Computed values

r2SCAN+rVV10 gives Rb2Na2GeS4 (C2/c) a formation energy of -1.20 eV per atom.
DFT-r2SCAN gives Fr2RbZnF6 (Fm-3m) a formation energy of -2.60 eV per atom.
r2SCAN+rVV10 predicts that Rb3Bi2Br3Cl6 (P321) has a formation energy of -1.58 eV per atom.
TM predicts that MgIrCu2 (P4/mmm) has a formation energy of -0.06 eV per atom.
DFT-r2SCAN predicts that MnGa2Se3S (P1) has a formation energy of -0.82 eV per atom.
r2SCAN+U gives Al3MoO6 (Pna21) a formation energy of -2.98 eV per atom.
DFT-r2SCAN predicts that CaMgOS (Pca21) has a formation energy of -2.59 eV per atom.
DFT-r2SCAN predicts that LaCoGe2 (Cmmm) has a formation energy of -0.63 eV per atom.
DFT-PBEsol predicts that Hg5S4Te (I-4m2) has a formation energy of -0.17 eV per atom.
r2SCAN+rVV10 gives CsZnIn2Cl5 (I4/mcm) a formation energy of -1.48 eV per atom.
DFT-r2SCAN predicts that Ti6CoNi5 (C2/m) has a formation energy of -0.36 eV per atom.
DFT-r2SCAN gives Sr4LaIr (I4/m) a formation energy of -0.25 eV per atom.